hexagonal LaGa2 intermetallic (P6/mmm, no. 191) was studied in PET-OMat-S (machine-learned potential), where its volume of the conventional unit cell (Z = 1) equals 72.43 Å³. trigonal indium gallium antimonide InGa2Sb3 (P3m1, no. 156) was studied in PBEsol, where its volume of the conventional unit cell (Z = 1) equals 182.9 Å³. Within r2SCAN+rVV10+SOC, Nb2MoRu (Fm-3m) is found to have a volume of the conventional unit cell of 257.0 Å³ and a number of atoms in the cell of 16. Within PBE, orthorhombic Mn2CoNi intermetallic (Pmmm, no. 47) is found to have a volume of the conventional unit cell of 44.82 Å³, a number of formula units Z of 1 and a volume per atom of 11.20 Å³. Within PET-OMat-S (machine-learned potential), tetragonal cesium indium chloride CsInCl4 (P42/nmc, no. 137) is found to have a volume of the conventional unit cell (12 atoms) of 498.2 Å³. tetragonal GaAsO4 (gallium(III) arsenate) (P-421m, no. 113) was studied in r2SCAN+rVV10, where its volume of the conventional unit cell (12 atoms) equals 112.9 Å³. SnGeC14 (P-4m2) was studied in LDA, where its volume of the conventional unit cell equals 116.7 Å³ and its number of atoms in the cell equals 16. monoclinic S1 Te1 W1 (Pm, no. 6) was studied in MACE-MPA-0+D3(BJ) (machine-learned potential), where its volume of the conventional unit cell (6 atoms) equals 123.9 Å³.